Simulation summary

Calculations on Mn4H9 (space group R-3m) with r2SCAN meta-GGA yield a density of 4.67 g/cc, a crystal binding energy relative to isolated atoms of 2.53 eV/atom and a DOS at the Fermi level of 0.109 per eV per atom.
With r2SCAN meta-GGA, we obtain for Sr5PtHg2 intermetallic (space group No. 69) a density of 6.17 g/cc and a crystal binding energy relative to isolated atoms of 2.51 eV/atom.
As measured, GeF4 (I-43m) has a density of 3.148 g/cm³ (solid). Calculations on GeF4 (germanium tetrafluoride) (space group No. 217) with rev-vdW-DF2 yield a density of 2.98 g/cc and an E_compound − E_competing phases of -518 meV per atom.
With r2SCAN meta-GGA, we obtain for NaNiPd2O4 (sodium nickel palladium oxide) (space group No. 131) a density of 6.99 g/cc, a crystal binding energy relative to isolated atoms of 4.16 eV/atom and a DOS at the Fermi level of 0.224 per eV per atom.